Simulation summary

r2SCAN gives Rh4PdPt5 (No. 123) a Fermi-level DOS including spin-orbit effects of 1.40 per eV per atom.
r2SCAN gives Sr2In6Sn (No. 164) a Fermi-level DOS including spin-orbit effects of 0.41 per eV per atom.
r2SCAN predicts that La2Au3Zn4Al (No. 115) has a Fermi-level DOS including spin-orbit effects of 0.58 per eV per atom.
r2SCAN gives YPd4Au2 (No. 139) a Fermi-level DOS including spin-orbit effects of 0.35 per eV per atom.